RhIrAl$_2$ (P4/mmm) was studied in DFT (r2SCAN), where its density equals 10.90 g/cm³, its energy above competing phases equals -1 meV/atom, its cohesive energy equals 6.04 eV/atom and its states at Fermi level equals 0.26 per eV per atom.

Within DFT (r2SCAN), LaRh$_2$Zn (Cmcm) is found to have a density of 9.26 g/cm³, a cohesive energy of 4.57 eV/atom and a states at Fermi level of 0.66 per eV per atom.

Within DFT (r2SCAN), LiAlSiO4 (I-4) is found to have a density of 2.60 g/cm³, an energy above competing phases of 49 meV/atom and a cohesive energy of 6.02 eV/atom. Experimentally, LiAlSiO4 (α-eucryptite) has a density of 2.67 g/cm³.

Within DFT (r2SCAN), Au$_3$In$_3$Sn$_4$Bi$_2$ (P3m1) is found to have a density of 9.49 g/cm³, a cohesive energy of 3.02 eV/atom and a states at Fermi level of 0.38 per eV per atom.

RbPN$_2$ (I$\bar{4}$2d) was studied in DFT (r2SCAN), where its density equals 4.59 g/cm³, its energy above competing phases equals 31 meV/atom and its cohesive energy equals 4.05 eV/atom.

BaPdBr6 (R-3) was studied in DFT (r2SCAN), where its density equals 4.61 g/cm³ and its cohesive energy equals 2.84 eV/atom.

Within r²SCAN+rVV10, Ba$_2$FeP$_2$ (Ibam) is found to have a density of 4.74 g/cm³, an energy above competing phases of 75 meV/atom, a cohesive energy of 4.27 eV/atom and a states at Fermi level of 0.12 per eV per atom.

Mo$_2$Si$_3$As (P4mm) was studied in DFT (r2SCAN), where its density equals 6.96 g/cm³, its cohesive energy equals 4.97 eV/atom and its states at Fermi level equals 0.317 per eV per atom.

Within r²SCAN+rVV10, Sc$_3$RhO$_6$ (C2/m) is found to have a density of 4.75 g/cm³ and a cohesive energy of 6.54 eV/atom.

Cs$_3$BiTe$_3$ (R3c) was studied in DFT (PBE), where its density equals 4.46 g/cm³, its energy above competing phases equals 14 meV/atom and its cohesive energy equals 2.53 eV/atom.

TlSbS2 (P-1) (no spin) was studied in r²SCAN+rVV10, where its density equals 6.05 g/cm³ and its cohesive energy equals 3.23 eV/atom. As measured, TlSbS2 (weissbergite, P-1) has a density of 6.1 g/cm³ (X-ray).

Within DFT (r2SCAN), YbMoO4Cl (C2/m) is found to have a density of 5.18 g/cm³, an energy above competing phases of -18 meV/atom and a cohesive energy of 5.45 eV/atom.

Within DFT (r2SCAN), NaRaNiGe (Cmcm) is found to have a density of 4.72 g/cm³, an energy above competing phases of 50 meV/atom, a cohesive energy of 3.06 eV/atom and a states at Fermi level of 0.43 per eV per atom.

ilmenite-type LiNbO$_3$ (R$\bar{3}$) was studied in DFT (r2SCAN), where its density equals 4.41 g/cm³ and its cohesive energy equals 6.07 eV/atom. In the lab, LiNbO3 (R3c) shows a density of 4.65 g/cm³ (single crystal, 298 K).

BiHgOS (C2/m) was studied in r²SCAN+D4, where its density equals 9.04 g/cm³ and its energy above competing phases equals 14 meV/atom.

Within DFT (PBE), SrCa2Br6 (P-31m) is found to have a density of 2.99 g/cm³, an energy above competing phases of 8 meV/atom and a cohesive energy of 3.61 eV/atom.

CsKTlAsS$_3$ (P1) was studied in r²SCAN+rVV10, where its density equals 4.32 g/cm³, its energy above competing phases equals 32 meV/atom and its cohesive energy equals 3.21 eV/atom.

Within DFT (r2SCAN), K$_2$NaCl$_3$ (Cmmm) is found to have a density of 2.01 g/cm³, an energy above competing phases of 38 meV/atom and a cohesive energy of 3.27 eV/atom.

K$_4$Cr$_3$O$_6$Cl$_7$ (P$\bar{1}$) was studied in DFT (r2SCAN), where its density equals 2.16 g/cm³ and its cohesive energy equals 3.84 eV/atom.

Within DFT (r2SCAN), Na2TlIrF6 (R3) is found to have a density of 6.31 g/cm³ and a cohesive energy of 3.90 eV/atom.

Within DFT (r2SCAN), Ba2YTaO6 (Fm-3m) is found to have a density of 7.02 g/cm³, an energy above competing phases of -85 meV/atom and a cohesive energy of 6.78 eV/atom.

Within DFT (r2SCAN), KFe2P2 (I4/mmm) is found to have a density of 3.61 g/cm³, an energy above competing phases of -58 meV/atom and a cohesive energy of 3.89 eV/atom.

Within r²SCAN+rVV10, Ti$_3$Nb$_6$Se (Cmcm) is found to have a density of 7.46 g/cm³, a cohesive energy of 6.05 eV/atom and a states at Fermi level of 1.095 per eV per atom.

B2 LaHg was studied in DFT (PBEsol), where its density equals 9.971 g/cm³, its mean distance to the nearest neighbour equals 3.324 Å, its lattice constant a equals 3.838 Å and its mean distance from the Hg site to its 8 nearest neighbours equals 3.324 Å. In experiments on LaHg (Pm-3m), a = 3.837 Å (B2 type, X-ray diffraction).

AcInSe$_2$ (R$\bar{3}$m) was studied in DFT (r2SCAN), where its density equals 6.06 g/cm³, its energy above competing phases equals 113 meV/atom and its cohesive energy equals 4.29 eV/atom.

Within DFT (r2SCAN), KTiO(BO3) (P3) is found to have a density of 2.95 g/cm³, an energy above competing phases of 59 meV/atom and a cohesive energy of 6.10 eV/atom.

Within DFT (r2SCAN), Gd$_6$FeTe$_2$ (P$\bar{6}$2m) is found to have a density of 8.30 g/cm³, an energy above competing phases of 11 meV/atom, a cohesive energy of 4.40 eV/atom and a states at Fermi level of 0.61 per eV per atom.

Within DFT (PBE), Co3InN (Pm-3m) is found to have a density of 8.90 g/cm³, an energy above competing phases of -18 meV/atom, a cohesive energy of 4.55 eV/atom and a states at Fermi level of 0.51 per eV per atom.

CsKTeO$_3$ (P6$_3$) was studied in DFT (PBE), where its density equals 3.96 g/cm³ and its cohesive energy equals 3.69 eV/atom.

cubic perovskite SrCoO$_3$ (Pm$\bar{3}$m) was studied in DFT (r2SCAN), where its density equals 5.92 g/cm³, its energy above competing phases equals 94 meV/atom, its cohesive energy equals 4.95 eV/atom and its states at Fermi level equals 0.54 per eV per atom. Experimentally, it has a density of 5.605 g/cm³ (perovskite, from unit-cell volume).

Within DFT (r2SCAN), CeNiGe (P63/mmc) is found to have a density of 7.84 g/cm³, an energy above competing phases of -38 meV/atom and a cohesive energy of 4.92 eV/atom.

Ga$_3$PSe$_3$ (C222$_1$) was studied in DFT (r2SCAN), where its density equals 4.80 g/cm³, its energy above competing phases equals 4 meV/atom and its cohesive energy equals 3.43 eV/atom.